Calculated properties

Within r²SCAN+rVV10 shifted to the HSE06 gap, RbCu2I3 in Cmcm is found to have a refractive index n along [100] at λ = 589 nm of 2.15, an index of refraction along b at a wavelength of 589 nm of 2.13 and a refractive index along the c axis at 589 nm of 2.09.
Within DFT (r2SCAN), ScZr$_{4}$S$_{8}$ in R-3m is found to have a shortest Zr–S bond length of 2.55 Å and a shortest Sc–S bond length of 2.58 Å.
Within r²SCAN+rVV10, AuCl3 in P21/c is found to have a hull distance of 0.0 meV per atom, a crystal binding energy relative to isolated atoms of 2.39 eV/atom, a D$_{calc}$ of 4.91 g/cm3 and a heat of formation with spin-orbit effects included of -0.468 eV/atom. When it is measured, the density is 4.7 g/cm³ (monoclinic, 298 K) and the formation enthalpy is -118.4 kJ/mol (298 K).
Within DFT (r2SCAN), ThMn12-type YFe$_{12}$ is found to have an yttrium 4d occupation number per atom of 2.4, an Y 4d-band center vs. E$_{F}$ (occupied states) of -2.26 eV, an iron 3d occupation number per atom of 6.8 and a Fe 3d-band center vs. E$_{F}$ (occupied states) of -2.34 eV.
Within hybrid DFT (HSE06), Tl$_{4}$UPu$_{3}$S$_{8}$ in R-3m is found to have a calculated energy gap of 0.98 eV.
Nb12SnSb3 in Pmmm was studied in DFT (r2SCAN), where its antimony 5s occupation number per atom equals 1.3, its Sb 5s-band center vs. E$_{F}$ (occupied states) equals -10.53 eV, its antimony 5p occupation number per atom equals 3.3 and its Sb 5p-band center vs. E$_{F}$ (occupied states) equals -4.12 eV.
Within HSE06 + spin-orbit coupling, the interface of In$_{0.875}$Al$_{0.125}$As$_{0.25}$P$_{0.75}$ with In$_{0.5625}$Ga$_{0.4375}$As$_{0.5625}$P$_{0.4375}$ on InP(110) is found to have an electron barrier from the first layer into the second layer of -0.215 eV, a hole barrier from the first layer into the second layer of -0.244 eV, a calculated bandgap of the first layer of 1.348 eV and a calculated bandgap of the second layer of 0.889 eV.
Within r²SCAN+U+rVV10, AgMn$_{2}$Cl$_{8}$ in P-1 is found to have an electron m* at 18° relative to [1−1−1] of 26 m₀ and an electron m* at 20° relative to [11−1] of 44 m₀.
Within hybrid DFT (HSE06), Ag3MnBr7 in Cm is found to have a calculated E$_{g}$ (one spin channel) of 3.74 eV.
Within DFT (r2SCAN), La$_{3}$Ga$_{5}$Al$_{6}$ in Pmmn is found to have a gallium 4p occupation number per atom of 2.2, a Ga 4p-band center vs. E$_{F}$ (occupied states) of -3.03 eV, an aluminum 3p occupation number per atom of 2.0 and an Al 3p-band center vs. E$_{F}$ (occupied states) of -3.72 eV.
Ba$_{2}$BiMgO$_{6}$ in Fm-3m was studied in DFT (r2SCAN), where its imaginary dielectric function ε$_{2}$ (interband only) at 0.5 eV equals 9.2, its imaginary dielectric function ε$_{2}$ (interband only) at 0.75 eV equals 2.6, its imaginary dielectric function ε$_{2}$ (interband only) at 1 eV equals 2.0, its imaginary dielectric function ε$_{2}$ (interband only) at 1.25 eV equals 0.85, its imaginary dielectric function ε$_{2}$ (interband only) at 1.5 eV equals 0.78 and its imaginary dielectric function ε$_{2}$ (interband only) at 2 eV equals 0.10.
Within DFT (r2SCAN), Sc$_{2}$SiSe(010) in Cmcm is found to have a specific surface energy of 0.31 J/m².
SrMgRh in Pnma was studied in DFT (r2SCAN), where its imaginary dielectric function ε$_{2}$ (interband only) at 0.5 eV equals 59, its imaginary dielectric function ε$_{2}$ (interband only) at 0.75 eV equals 32, its imaginary dielectric function ε$_{2}$ (interband only) at 1 eV equals 25, its imaginary dielectric function ε$_{2}$ (interband only) at 1.25 eV equals 27, its imaginary dielectric function ε$_{2}$ (interband only) at 1.5 eV equals 22 and its imaginary dielectric function ε$_{2}$ (interband only) at 2 eV equals 16.
Holes in the valence band of Ag$_{3}$Bi$_{3}$TiS$_{8}$ in R-3m was studied in r²SCAN + spin-orbit coupling (remark: The undoped crystal's own electrons and holes change the coefficient by 10 μV/K or more up to 10¹⁸ per cm³ at 600 K and up to 10¹⁹ at 900 K, and the second set's often at heavier doping and lower temperature too. Those values hang on the gap, and on giving electrons and holes the same relaxation time. r2SCAN usually makes a gap too narrow. HSE06 gives these bands a gap of 0.89 eV), where its Seebeck coefficient at 600 K and a carrier concentration of 1e+18 cm⁻³ equals 422 uV/K, its Seebeck coefficient at 600 K and a carrier concentration of 1e+19 cm⁻³ equals 353 uV/K, its Seebeck coefficient at 600 K and a carrier concentration of 1e+20 cm⁻³ equals 180 uV/K and its Seebeck coefficient at 600 K and a carrier concentration of 1e+21 cm⁻³ equals 63 uV/K.
Ca$_{2}$CdTeO$_{6}$ in P2$_{1}$/c was studied in DFT (r2SCAN), where its C11 equals 208 GPa, its C12 equals 98.2 GPa, its C13 equals 91.5 GPa, its C22 equals 237 GPa, its C23 equals 99.5 GPa and its C33 equals 188 GPa.
Fe$_{2}$Ni$_{9}$Sb in P4/mmm was studied in DFT (r2SCAN), where its antimony 5p occupation number per atom equals 3.6 and its Sb 5p-band center vs. E$_{F}$ (occupied states) equals -5.47 eV.